## CsPb2GaF8 [P-1]
DFT (r2SCAN) results
unit cell volume: 203.0 Å³
number of formula units Z: 1